{"compound": "AuCuGa2O4", "space_group": "#187", "system": "8 GPa", "method": "MACE-MPA-0 (machine-learned potential)", "lowest optical phonon at the zone centre (negative if imaginary) [cm⁻¹]": 44.81}
{"compound": "Co2O(PO4)", "space_group": "#15", "method": "r2SCAN+U", "elastic constant (C11) [GPa]": 251, "elastic constant (C12) [GPa]": 110, "elastic constant (C13) [GPa]": 198, "elastic constant (C22) [GPa]": 184, "elastic constant (C23) [GPa]": 113, "elastic constant (C33) [GPa]": 240}
{"compound": "Y3Te2S", "space_group": "#139", "method": "r2SCAN+rVV10", "interband ε2 (3 eV)": 3.1, "interband ε2 (5 eV)": 9.3}
{"compound": "HgPH3", "space_group": "#11", "system": "2D sheet, N = 3 layers", "method": "r2SCAN+rVV10", "cleavage energy [J/m2]": 0.3}
{"compound": "Rb2CoCl4", "space_group": "Pnma", "system": "(001) surface, ending in Rb over 2 Cl, pattern: 2 of 2 that end so", "method": "r2SCAN+U+rVV10", "tensile surface stress averaged over directions [N/m]": 0.0}
{"compound": "Pm-3m YB6(111) on I4/mcm CuAl2(110)", "method": "r2SCAN+rVV10", "work of separation [J/m²]": 1.94, "shortest distance across [Å]": 2.16, "contact potential [eV]": -0.14}
{"compound": "SrCaMnTe3", "space_group": "#63", "method": "r2SCAN+rVV10", "electron density of states mass [m_e]": 0.58, "effective density of conduction states at 300 K [per cm³]": 1.1e+19, "distance to the next conduction band of its spin [eV]": 0.26, "hole mass [m_e]": 2.3, "hole density of states mass [m_e]": 3.3, "effective density of valence states at 300 K [per cm³]": 1.5e+20}
{"compound": "AuInS2", "space_group": "R-3m", "method": "DFT-r2SCAN", "electrons per atom (filled shells, Au 5d)": 9.6, "band centre from the valence band top (filled shells, Au 5d) [eV]": -2.62, "electrons per atom (filled shells, In 5s)": 0.9, "band centre from the valence band top (filled shells, In 5s) [eV]": -6.11, "electrons per atom (filled shells, In 5p)": 1.6, "electrons per atom (filled shells, S 3p)": 4.7}
{"compound": "Sc5Rh2Al4", "space_group": "#55", "method": "DFT-r2SCAN", "absorption of a small sphere in water (400 to 700 nm) [μm²/μm³]": 16, "absorption of a small sphere in water (700 to 1350 nm) [μm²/μm³]": 5.7}
{"compound": "C7H11Cl4N2Sb", "space_group": "#15", "system": "Mössbauer hyperfine parameters of 121Sb", "method": "r2SCAN+rVV10", "isomer shift against InSb (Sb) [mm/s]": -9.21, "quadrupole coupling (Sb) [mm/s]": 4.42, "field gradient Vzz (Sb) [×10²¹ V/m²]": -10.1, "field gradient's asymmetry (Sb)": 0.02}
{"compound": "orpiment (As2S3)", "space_group": "#14", "system": "As-on-S antisite, crystallographic site 4e, x/a = 0.06, y/b = 0.71, z/c = 0.12", "method": "DFT-HSE06", "transition level above valence band (+3/+1) [eV]": 0.45, "transition level below conduction band (+3/+1) [eV]": 2.27, "transition level above valence band (+1/0) [eV]": 0.47, "transition level below conduction band (+1/0) [eV]": 2.25, "transition level above valence band (0/-1) [eV]": 1.42, "transition level below conduction band (0/-1) [eV]": 1.30}
{"compound": "delta′-NbN", "space_group": "P63/mmc", "system": "(10-11) surface", "method": "DFT-r2SCAN", "surface energy [J/m2]": 2.4}
{"compound": "Pb4CdTe5", "space_group": "I4/m", "method": "PET-OMat-S (machine-learned potential)", "lowest optical phonon at the zone centre (negative if imaginary) [cm⁻¹]": -44.98}
{"compound": "Y6WO12", "space_group": "R-3", "system": "interstitial Y", "method": "DFT-HSE06", "remark": "further charges may be stable", "transition level above valence band (+3/+2) [eV]": 2.84, "transition level below conduction band (+3/+2) [eV]": 1.69, "transition level above valence band (+2/+1) [eV]": 3.64, "transition level below conduction band (+2/+1) [eV]": 0.89}
{"compound": "C18H10Cl8CuF4N2S2", "space_group": "P-1", "method": "r2SCAN+rVV10", "bulk modulus [GPa]": 13}
{"compound": "LaCo4Zn8", "space_group": "#139", "method": "DFT-r2SCAN", "largest spin moment within a sphere [μB]": 1.63, "mean spin splitting in the top 1 eV of filled states [eV]": 0.098, "mean spin splitting in the bottom 1 eV of empty states [eV]": 0.13, "largest spin polarisation of a current [%]": 6, "best other order less best altermagnet [meV per magnetic atom]": 1.9}
{"compound": "L12 ScGa3", "space_group": "#221", "method": "DFT-r2SCAN", "root-mean-square Fermi velocity [10⁵ m/s]": 8.78, "plasma frequency along a [eV]": 7.16, "plasma frequency along b [eV]": 7.16, "plasma frequency along c [eV]": 7.16}
{"compound": "Co(BF4)F", "space_group": "#15", "method": "r2SCAN+U shifted to the HSE06 gap", "onset of direct absorption at 1 per μm [eV]": 6.05, "calculated onset above band gap [eV]": 1.03, "onset of direct absorption at 10 per μm [eV]": 6.51, "direct absorption at 589 nm [per μm]": 0.00, "efficiency of an ideal solar cell 0.5 μm thick by direct absorption [%]": 0.0}
{"compound": "Ca3LaIn4", "space_group": "#123", "method": "DFT-r2SCAN", "width of hyperbolic range [eV]": 0.00, "mean interband ε2 from 800 to 2500 nm": 30}
{"compound": "NaSrIrH6", "space_group": "#216", "method": "r2SCAN shifted to the HSE06 gap with spin–orbit coupling", "onset of direct absorption at 10 per μm [eV]": 5.68, "direct absorption at 589 nm [per μm]": 0.00, "efficiency of an ideal solar cell 0.5 μm thick by direct absorption [%]": 0.0}
{"compound": "Ca3AgZn2", "space_group": "P4/mmm", "method": "DFT-r2SCAN", "field gradient Vzz (Ag) [×10²¹ V/m²]": -2.45, "field gradient's asymmetry (Ag)": 0.00, "field gradient Vzz (Zn) [×10²¹ V/m²]": 0.11, "field gradient's asymmetry (Zn)": 0.00, "quadrupole coupling size (Zn) [MHz]": 0.329, "highest NQR line (Zn) [MHz]": 0.099}
{"compound": "La5IrSe4", "space_group": "#139", "method": "r2SCAN+rVV10", "shear modulus [GPa]": 36.0, "Young's modulus [GPa]": 92.8, "Poisson ratio": 0.29, "density [g/cm³]": 7.15, "hydrostatic bulk modulus [GPa]": 72.8, "universal anisotropy index": 1.5}
{"compound": "Ba2LaInS5", "space_group": "#36", "method": "r2SCAN+rVV10 shifted to the HSE06 gap", "refractive index at long wavelengths": 2.33, "electronic permittivity": 5.43, "refractive index at 589 nm": 2.47, "birefringence at long wavelengths": 0.040, "birefringence at 589 nm": 0.047, "onset of direct absorption at 1 per μm [eV]": 2.69}
{"compound": "RbPrSe2 (10-14) (R-3m)/AgScO2 (01-12) (R-3m) stack", "method": "r2SCAN+rVV10", "work of separation [J/m²]": 0.66, "shortest distance across [Å]": 2.30, "interface dipole [eV]": -0.16}